crystal & symmetry & theory & remark & result \\
\hline
NiSn$_2$F$_6$ & P$\bar{3}$ & SevenNet-0 (machine-learned potential) & doubtful: it relaxed to a cell whose proportions differ from the given one's by over 8% & cell volume (9 atoms) 134.3 Å³; volume per atom 14.92 Å³ \\
Cs4Cu4TeSe3 & Cm & HSE06 hybrid DFT & - & cell volume 945.5 Å³; number of formula units Z 2 \\
Ag$_6$TeO$_8$ & R$\bar{3}$ & r2SCAN meta-GGA & - & cell volume (hexagonal axes, Z = 3) 625.1 Å³ \\
L10 CuAu & P4/mmm & GGA-PBEsol & - & cell volume (Z = 1) 28.40 Å³; volume per atom 14.20 Å³ \\
lithium hexafluorohafnate & P$\bar{3}$1m & r2SCAN meta-GGA & - & cell volume 97.65 Å³; number of atoms in the cell 9 \\
Ag6NiO4 & P63mc & PBE+U & - & cell volume 326.9 Å³; number of formula units Z 2; volume per atom 14.86 Å³ \\
Eu$_2$MoO$_8$As & I$\bar{4}$ & r2SCAN meta-GGA & - & cell volume 315.4 Å³; number of formula units Z 2 \\
Al$_2$Fe$_3$Si$_4$ & Cmcm & r2SCAN meta-GGA & - & cell volume (36 atoms) 438.5 Å³ \\
TaV7 & I4/mmm & PET-MAD-S 1.6 (machine-learned potential) & - & cell volume 226.6 Å³; number of formula units Z 2 \\
NiSr$_2$N$_2$ & I4/mmm & r2SCAN meta-GGA & - & cell volume 181.5 Å³; number of atoms in the cell 10 \\
indium nitride & P$\bar{6}$m2 & MS-B86bl & - & cell volume (Z = 1) 26.66 Å³ \\
Mo$_2$FeO$_4$ & C2/m & r2SCAN+U & - & cell volume (Z = 2) 172.8 Å³; volume per atom 12.34 Å³ \\
Pd$_5$Zn$_3$ & Cmmm & r2SCAN meta-GGA & - & cell volume 229.3 Å³; number of atoms in the cell 16; volume per atom 14.33 Å³ \\
BaPd8P & Fm-3m & GGA-PBEsol & - & cell volume 758.0 Å³; number of formula units Z 4 \\
GaPr$_4$La$_2$Li$_2$ & Amm2 & r2SCAN meta-GGA & - & cell volume (18 atoms) 579.2 Å³ \\
TiHfN$_2$ & P$\bar{6}$m2 & rSCAN & - & cell volume 42.07 Å³; number of formula units Z 1 \\
rock-salt AlAs & Fm-3m & MACE-MPA-0 (machine-learned potential) & - & cell volume (Z = 4) 146.8 Å³ \\
Ti8Al2SbN4 & Pmm2 & r2SCAN meta-GGA & - & cell volume (15 atoms) 210.3 Å³ \\
MnAl & P4/mmm & MACE-MPA-0 (machine-learned potential) & - & cell volume (2 atoms) 26.26 Å³ \\
HfSb$_2$S$_5$ & R$\bar{3}$m & r2SCAN+rVV10 & - & cell volume (hexagonal axes) 568.3 Å³; number of atoms in the cell 24; volume per atom 23.68 Å³ \\
Ga$_2$AlPAs$_2$ & I$\bar{4}$m2 & optB88-vdW & - & cell volume 271.3 Å³; number of atoms in the cell 12 \\
Zr21Si6C6N22 & R-3m & r2SCAN meta-GGA & - & cell volume (hexagonal axes) 1930 Å³; number of formula units Z 3 \\
Ti$_2$PbO$_6$ & C2/m & r2SCAN meta-GGA & - & cell volume 217.1 Å³; number of atoms in the cell 18; volume per atom 12.06 Å³ \\
NbGaAl2 & I4/mmm & r2SCAN meta-GGA & - & cell volume (8 atoms) 126.2 Å³; volume per atom 15.77 Å³ \\